Simulation summary

According to r2SCAN, ScPd2Si2 [Cmc21] has a unit cell volume (Z = 4) of 320.0 Å³ and a volume per atom of 16.00 Å³.
According to PBEsol, Al5 Ir1 Pt4 [No. 123] has a unit cell volume of 141.4 Å³, a number of atoms in the cell of 10 and a volume per atom of 14.14 Å³.
According to r2SCAN+rVV10, Sb1 Sn1 Y2 [No. 63] has a unit cell volume (16 atoms) of 455.7 Å³ and a volume per atom of 28.48 Å³.
At the r2SCAN level, ordered inverse spinel zinc orthostannate [No. 95] shows a unit cell volume (28 atoms) of 324.0 Å³.
At the PBEsol level, Cu4 La1 Y1 [No. 216] shows a unit cell volume of 409.0 Å³ and a number of formula units Z of 4.
At the r2SCAN level, cubic Zn$_{2}$Ti$_{3}$O$_{8}$ shows a unit cell volume (Z = 4) of 587.6 Å³.
At the PBEsol level, Ag1 Cd4 Pd4 [No. 44] shows a unit cell volume (18 atoms) of 300.2 Å³.
According to PBEsol, C1 Ga2 Sc4 [No. 139] has a unit cell volume (Z = 2) of 263.2 Å³.
At the r2SCAN level, alpha-ThC2 [C2/c] shows a unit cell volume (Z = 4) of 188.0 Å³.
At the MACE-MPA-0 (machine-learned potential) level, Ag6 Bi1 O8 Sb1 [No. 3] shows a unit cell volume of 243.1 Å³ and a number of formula units Z of 1.
At the MACE-MPA-0 (machine-learned potential) level, Co1 Ge2 Ni1 Pt2 [No. 115] shows a unit cell volume (Z = 1) of 83.48 Å³ and a volume per atom of 13.91 Å³.
According to BEEF-vdW, 1T-germanium diiodide has a unit cell volume of 121.5 Å³ and a number of atoms in the cell of 3.
At the HSE06 level, Mg5 S1 Te5 Zn1 [No. 156] shows a unit cell volume of 371.5 Å³ and a number of atoms in the cell of 12.
At the r2SCAN level, Y2CF2 [P63mc] shows a unit cell volume (Z = 4) of 296.0 Å³.
According to SevenNet-l3i5 (machine-learned potential), Er1 Mg2 [No. 227] has a unit cell volume of 609.9 Å³ and a number of formula units Z of 8.
At the PBE level, Ca1 Cs2 F4 [No. 139] shows a unit cell volume of 313.6 Å³, a number of atoms in the cell of 14 and a volume per atom of 22.40 Å³.
At the r2SCAN level, Cu2 In2 S1 Se3 [No. 5] shows a unit cell volume of 378.9 Å³ and a number of formula units Z of 2.
According to r2SCAN, Co8 Eu1 P5 [No. 59] has a unit cell volume of 337.7 Å³ and a number of atoms in the cell of 28.
According to r2SCAN, TiFe4Co4ZnGa2 [I-4m2] has a unit cell volume of 287.8 Å³ and a number of formula units Z of 2.
At the LDA level, CdI2-type magnesium bromide [No. 164] shows a unit cell volume (3 atoms) of 75.57 Å³.
At the MACE-MPA-0+D3(BJ) (machine-learned potential) level, Y7ScIn4N12 [I4/mmm] shows a unit cell volume (Z = 2) of 658.0 Å³.
At the PBEsol level, Cs1 Se2 Ti1 [No. 15] shows a unit cell volume (Z = 4) of 543.7 Å³.
According to SevenNet-0 (machine-learned potential), Co1 Cu1 [No. 166] has a unit cell volume (hexagonal axes, 6 atoms) of 68.55 Å³ and a volume per atom of 11.43 Å³.
At the r2SCAN+rVV10 level, Li2PtSe2 [Cmc21] shows a unit cell volume (20 atoms) of 374.8 Å³.
According to r2SCAN, LiNbO3 [P4mm] has a unit cell volume of 62.56 Å³ and a number of atoms in the cell of 5.
At the HSE06 level, silicon carbide [No. 164] shows a unit cell volume of 166.9 Å³ and a number of formula units Z of 8.
At the PBE level, Ge1 O8 Si2 Sn1 [No. 143] shows a unit cell volume of 225.0 Å³, a number of atoms in the cell of 12 and a volume per atom of 18.75 Å³.
At the r2SCAN+rVV10 level, Ag3 La4 Sb8 [No. 121] shows a unit cell volume of 830.1 Å³ and a number of atoms in the cell of 30.
According to PET-OMat-S (machine-learned potential), Cu2InGaTe4 [I-42m] has a unit cell volume of 474.1 Å³ and a number of formula units Z of 2.
According to HSE06+D3, Hf2 S1 Se5 Zr1 [No. 8] has a unit cell volume (18 atoms) of 454.2 Å³.
According to r2SCAN, rhodium monophosphide [No. 62] has a unit cell volume (8 atoms) of 111.4 Å³.
According to EAM (force field), Al5 Co1 Ni4 [No. 123] has a unit cell volume of 114.3 Å³ and a number of formula units Z of 1.